Calculated properties

Hf3Ir4Si4 (#71)
functional: SevenNet-l3i5 (machine-learned potential)
cell volume: 347.2 Å³
number of formula units Z: 2

B6PBi3Sb2 (#156)
functional: SevenNet-0 (machine-learned potential)
cell volume: 225.1 Å³
number of atoms in the cell: 12

Co2NiAl (#123)
functional: MEAM (force field)
cell volume (4 atoms): 46.81 Å³

Ga5PAs2Sb2 (#44)
functional: GGA-PBEsol
cell volume: 485.7 Å³
number of atoms in the cell: 20

fcc Pd
functional: r²SCAN
cell volume (4 atoms): 59.88 Å³

Ho2HgO4 (#12)
functional: r²SCAN
cell volume: 406.6 Å³
number of atoms in the cell: 28
volume per atom: 14.52 Å³

Zr2TaC3 (#164)
functional: GGA-PBEsol
cell volume: 72.31 Å³
number of formula units Z: 1
volume per atom: 12.05 Å³

Zr4Nb2N3 (#12)
functional: GGA-PBE
cell volume: 272.3 Å³
number of atoms in the cell: 18